Calculated properties

amorphous HfAl2O5
functional: r²SCAN+rVV10
remark: a learned potential made the glass
electronic dielectric constant: 3.38
static dielectric constant: 12.4